Crystal & Space group & System & Functional & Result \\
\hline
Y2Rh4Sn3 & Cmce & - & r²SCAN & principal EFG component Vzz at the Y site 5.72 ×10²¹ V/m²; (Vxx − Vyy)/Vzz at the Y site 0.05 \\
ScFe2RuC & P4/mmm & - & r²SCAN & ΔHf -0.15 eV atom⁻¹ \\
Cs2Tl2SnBr6 & C2/m & - & HSE06 & theoretical band gap 3.24 eV \\
Sr4CoNbO8 & Cmmm & absolute temperature 600 K & r²SCAN+U & cutoff frequency for 50% of the phonon heat transport 70 cm-1; cutoff frequency for 90% of the phonon heat transport 365 cm-1 \\